Formula; Symmetry; Case; Functional; Remark; Result
hexagonal Sc₃PdAl₃Ge₂; P6̄2m; -; DFT (r2SCAN); -; "reflectance (450 nm) 49 %; reflectance (550 nm) 51 %; reflectance (633 nm) 51 %; reflectance (650 nm) 51 %"
gamma-MoC; P-6m2; +5.4% shear strain between [0001] and [11-20]; PBEsol+DMFT; -; "largest lasting moment of a d shell in the paramagnet 0.036 μB; largest instantaneous moment of a d shell 1.703 μB; mass enhancement of the quasiparticles 1.061"
Ca2AcSbO6; Pc; -; DFT (r2SCAN); -; "field gradient Vzz (Ac) -27.7 ×10²¹ V/m²; field gradient's asymmetry (Ac) 0.08; field gradient Vzz (Sb) -1.77 ×10²¹ V/m²; field gradient's asymmetry (Sb) 0.77; quadrupole coupling size (Sb) 23.2 MHz; highest NQR line (Sb) 6.39 MHz"
orthorhombic Y₂WO₆; P2₁2₁2₁; carbon at the oxygen position, crystallographic site 4a located at 0.18, 0.64, 0.82; hybrid DFT (HSE06); further charges may be stable; "transition level above valence band (+4/+3) 2.86 eV; transition level below conduction band (+4/+3) 2.12 eV; transition level above valence band (+3/+2) 2.93 eV; transition level below conduction band (+3/+2) 2.05 eV; transition level above valence band (+2/0) 3.10 eV; transition level below conduction band (+2/0) 1.89 eV"
Mn7F18; P-1; -; r²SCAN+U shifted to the HSE06 gap; -; "calculated onset above band gap 0.15 eV; onset of direct absorption at 10 per μm 0.76 eV; direct absorption at 589 nm 12 per μm; efficiency of an ideal solar cell 0.5 μm thick by direct absorption 16.1 %"
monoclinic Cs₂LiAg₃F₆; C2; -; DFT (LDA); -; formation energy -2.16 eV per atom
trigonal CsAsO₂; P3₁21; -; rMS-RPBEl; -; volume 27.1 Å³ per atom
cubic MnCu₂Ga; Fm3̄m; -; rSCAN; -; magnetic moment 0.98 μB per atom
monoclinic Re₂O₇; P2₁/m; (100) face; DFT (r2SCAN); -; surface energy 0.15 J/m²
trigonal PtSeTe; P3m1; -; r²SCAN+rVV10; -; lowest optical phonon at the zone centre (negative if imaginary) 133.0 cm⁻¹
monoclinic Sc₄Mo₂In₃C₃; C2/c; -; DFT (r2SCAN); -; resistivity times mean free path along worst axis 110 ×10⁻¹⁶ Ω m²
monoclinic Ca₈Ga₂Sn; C2/m; -; DFT (r2SCAN); -; "site moments (Ga) -0.05 μB; site moments (Sn) -0.05 μB"
tetragonal Cd₅S₂Se₃; I4̄m2; -; DFT (r2SCAN); -; volume 27.4 Å³ per atom
monoclinic Cd₂Zn₂Te₃Se; C2; -; r²SCAN+rVV10; -; formation energy -0.58 eV per atom
Cs3PaSe4; Cmmm; -; r²SCAN+rVV10; -; formation energy -1.55 eV per atom
monoclinic Ca₄BiI₅; C2/m; -; r²SCAN+rVV10; -; "field gradient Vzz (Bi) 4.09 ×10²¹ V/m²; field gradient's asymmetry (Bi) 0.92; quadrupole coupling size (Bi) 41.7 MHz; highest NQR line (Bi) 6.45 MHz"